{"compound": "La2SeS2", "space_group": "Immm, #71", "method": "r2SCAN+rVV10", "elastic constant (C44) [GPa]": 2.9, "elastic constant (C55) [GPa]": 33.1, "elastic constant (C66) [GPa]": 19.2}
{"compound": "LaYAu", "space_group": "Amm2, #38", "method": "DFT (r2SCAN)", "elastic constant (C44) [GPa]": 11.0, "elastic constant (C55) [GPa]": 24.4, "elastic constant (C66) [GPa]": 25.0}
{"compound": "K2SmMoO4(PO4)", "space_group": "Ibca, #73", "method": "DFT (r2SCAN)", "elastic constant (C11) [GPa]": 124, "elastic constant (C12) [GPa]": 33.8, "elastic constant (C13) [GPa]": 22.4, "elastic constant (C22) [GPa]": 134, "elastic constant (C23) [GPa]": 26.1, "elastic constant (C33) [GPa]": 92.0}
{"compound": "YBi2ScO6", "space_group": "R3", "method": "DFT (r2SCAN)", "elastic constant (C15) [GPa]": -8.3}
{"compound": "C16H14BaO8", "space_group": "C2/c, #15", "method": "r2SCAN+rVV10", "elastic constant (C44) [GPa]": 5.3, "elastic constant (C55) [GPa]": 11.1, "elastic constant (C66) [GPa]": 6.4, "elastic constant (C15) [GPa]": -11.5, "elastic constant (C25) [GPa]": 1.4, "elastic constant (C35) [GPa]": -5.9}
{"compound": "CaYAu2In4", "space_group": "Amm2, #38", "method": "DFT (r2SCAN)", "elastic constant (C11) [GPa]": 103, "elastic constant (C12) [GPa]": 72.2, "elastic constant (C13) [GPa]": 41.6, "elastic constant (C22) [GPa]": 131, "elastic constant (C23) [GPa]": 42.2, "elastic constant (C33) [GPa]": 136}
{"compound": "Ru4Al3P", "space_group": "Pmmm", "method": "DFT (r2SCAN)", "elastic constant (C11) [GPa]": 435, "elastic constant (C12) [GPa]": 131, "elastic constant (C13) [GPa]": 142, "elastic constant (C22) [GPa]": 388, "elastic constant (C23) [GPa]": 158, "elastic constant (C33) [GPa]": 397}
{"compound": "Sc3Ir2Ga4", "space_group": "C2/m, #12", "method": "DFT (r2SCAN)", "elastic constant (C11) [GPa]": 195, "elastic constant (C12) [GPa]": 66.0, "elastic constant (C13) [GPa]": 91.1, "elastic constant (C22) [GPa]": 229, "elastic constant (C23) [GPa]": 117, "elastic constant (C33) [GPa]": 180}
{"compound": "Ba3Ca2Mg3", "space_group": "Immm, #71", "method": "DFT (r2SCAN)", "elastic constant (C44) [GPa]": 4.8, "elastic constant (C55) [GPa]": 16.4, "elastic constant (C66) [GPa]": 16.0}
{"compound": "V6MnFe", "space_group": "P4/mmm", "method": "DFT (r2SCAN)", "elastic constant (C11) [GPa]": 219, "elastic constant (C12) [GPa]": 118, "elastic constant (C13) [GPa]": 54.6, "elastic constant (C33) [GPa]": 281, "elastic constant (C44) [GPa]": 50.2, "elastic constant (C66) [GPa]": 113}
{"compound": "ZnSnSbP", "space_group": "Cc, #9", "method": "r2SCAN+rVV10", "elastic constant (C44) [GPa]": 45.3, "elastic constant (C55) [GPa]": 45.4, "elastic constant (C66) [GPa]": 23.3, "elastic constant (C15) [GPa]": 0.2, "elastic constant (C25) [GPa]": 0.0, "elastic constant (C35) [GPa]": 0.0}
{"compound": "YCu2Al", "space_group": "P63/mmc", "method": "DFT (r2SCAN)", "elastic constant (C11) [GPa]": 185, "elastic constant (C12) [GPa]": 70.1, "elastic constant (C13) [GPa]": 67.1, "elastic constant (C33) [GPa]": 88.3, "elastic constant (C44) [GPa]": 42.0}
{"compound": "C3H4BN2Cl3", "space_group": "P-1", "method": "r2SCAN+rVV10", "elastic constant (C24) [GPa]": 1.2, "elastic constant (C25) [GPa]": 0.8, "elastic constant (C26) [GPa]": -4.6, "elastic constant (C34) [GPa]": -0.9, "elastic constant (C35) [GPa]": -1.1, "elastic constant (C36) [GPa]": 1.7}
{"compound": "Cs3Sn2Br7", "space_group": "I4/mmm", "method": "r2SCAN+rVV10", "elastic constant (C11) [GPa]": 46.2, "elastic constant (C12) [GPa]": 4.8, "elastic constant (C13) [GPa]": 7.7, "elastic constant (C33) [GPa]": 36.5, "elastic constant (C44) [GPa]": 3.2, "elastic constant (C66) [GPa]": 4.4}
{"compound": "In3Se4", "space_group": "C2/m", "method": "r2SCAN+rVV10", "elastic constant (C44) [GPa]": 18.4, "elastic constant (C55) [GPa]": 21.3, "elastic constant (C66) [GPa]": 15.8, "elastic constant (C15) [GPa]": 1.9, "elastic constant (C25) [GPa]": -7.8, "elastic constant (C35) [GPa]": -6.0}
{"compound": "Ag2Al2Se3S", "space_group": "C2, #5", "method": "DFT (r2SCAN)", "elastic constant (C44) [GPa]": 25.2, "elastic constant (C55) [GPa]": 14.7, "elastic constant (C66) [GPa]": 26.8, "elastic constant (C15) [GPa]": -9.1, "elastic constant (C25) [GPa]": -0.1, "elastic constant (C35) [GPa]": -0.2}
{"compound": "Y6AuSe2S3", "space_group": "C2/m, #12", "method": "DFT (r2SCAN)", "elastic constant (C44) [GPa]": 66.7, "elastic constant (C55) [GPa]": 65.9, "elastic constant (C66) [GPa]": 47.3, "elastic constant (C15) [GPa]": -23.7, "elastic constant (C25) [GPa]": 22.4, "elastic constant (C35) [GPa]": -0.8}
{"compound": "Y3Rh3InSn2", "space_group": "Amm2, #38", "method": "DFT (r2SCAN)", "elastic constant (C44) [GPa]": 28.3, "elastic constant (C55) [GPa]": 55.1, "elastic constant (C66) [GPa]": 52.3}
{"compound": "Li2ZnBr4", "space_group": "Pnma", "method": "DFT (r2SCAN)", "elastic constant (C11) [GPa]": 33.4, "elastic constant (C12) [GPa]": 13.5, "elastic constant (C13) [GPa]": 11.1, "elastic constant (C22) [GPa]": 33.2, "elastic constant (C23) [GPa]": 10.9, "elastic constant (C33) [GPa]": 53.3}
{"compound": "Ca2SiO4", "space_group": "P21/m", "method": "DFT (r2SCAN)", "elastic constant (C11) [GPa]": 171, "elastic constant (C12) [GPa]": 86.1, "elastic constant (C13) [GPa]": 93.7, "elastic constant (C22) [GPa]": 228, "elastic constant (C23) [GPa]": 83.8, "elastic constant (C33) [GPa]": 107}
{"compound": "CuAu2Te4", "space_group": "C2/m", "method": "DFT (r2SCAN)", "elastic constant (C11) [GPa]": 96.9, "elastic constant (C12) [GPa]": 60.8, "elastic constant (C13) [GPa]": 59.9, "elastic constant (C22) [GPa]": 109, "elastic constant (C23) [GPa]": 67.0, "elastic constant (C33) [GPa]": 83.6}
{"compound": "LaRh2SnGe", "space_group": "P4/nmm, #129", "method": "DFT (r2SCAN)", "elastic constant (C11) [GPa]": 185, "elastic constant (C12) [GPa]": 90.0, "elastic constant (C13) [GPa]": 114, "elastic constant (C33) [GPa]": 178, "elastic constant (C44) [GPa]": 50.2, "elastic constant (C66) [GPa]": 53.1}
{"compound": "CaBi2O4", "space_group": "C2/c, #15", "method": "DFT (r2SCAN)", "elastic constant (C11) [GPa]": 55.1, "elastic constant (C12) [GPa]": 17.1, "elastic constant (C13) [GPa]": 18.1, "elastic constant (C22) [GPa]": 47.5, "elastic constant (C23) [GPa]": 25.5, "elastic constant (C33) [GPa]": 72.8}
{"compound": "VFe2B4", "space_group": "Immm, #71", "method": "DFT (r2SCAN)", "elastic constant (C11) [GPa]": 590, "elastic constant (C12) [GPa]": 133, "elastic constant (C13) [GPa]": 102, "elastic constant (C22) [GPa]": 429, "elastic constant (C23) [GPa]": 110, "elastic constant (C33) [GPa]": 498}